Calculated properties

NbSbO4 (Pna21); r2SCANh; calculated band gap 3.7 eV; vs measured: band gap = 3.1 eV (powder)
monoclinic ordered CdGeAs₀.₅P₁.₅ (No. 5); GW (G0W0@r2SCAN); calculated band gap 1.3 eV
monoclinic NaPuBr₄ (No. 12); DFT-HSE06; calculated band gap 3.4 eV
tetragonal AgInTe₂ (No. 122), at p = 2 GPa; DFT-HSE06; calculated band gap 1.1 eV; vs measured: AgInTe2 (chalcopyrite, I-42d) at ambient pressure: band gap = 0.95 eV
TlCu2MnS4 (I-42m); DFT-HSE06; calculated band gap 0.0 eV
monoclinic TaMoSe₃Te (No. 8); r2SCAN+rVV10; calculated band gap 0.0 eV
monoclinic C₁₀H₁₈O₅ (No. 5); DFT-HSE06; calculated band gap 6.7 eV
antiperovskite Ca₃NBi (No. 221), at p = 2 GPa; B3LYP; calculated band gap 1.6 eV
C13H9NO5 (P-1); r2SCAN+rVV10; calculated band gap 2.8 eV
tetragonal Zn₃MnO₄ (No. 121); DFT-HSE06; calculated band gap 1.8 eV
trigonal SrMg₂P₂ (No. 164), +1.6% [0001] uniaxial strain; N12-SX; calculated band gap 2.1 eV
(100) triclinic Pb₂AuI₇ surface (No. 2), film thickness 4.3 Å; DFT-r2SCAN; calculated band gap 1.1 eV
monoclinic C₂₄H₁₈Cu₂I₂N₄O₃ (No. 5); DFT-HSE06; calculated band gap 2.4 eV
orthorhombic SrSi₂B₂O₈ (No. 62); DFT-HSE06; calculated band gap 7.5 eV
cubic Cs₄SrCd₃F₁₂ (No. 229); DFT-HSE06; calculated band gap 6.0 eV
orthorhombic Sr₂Ga₂Se₅ (No. 46), fixed Sr₂In₂Se₅ cell; DFT-HSE06; calculated band gap 0.6 eV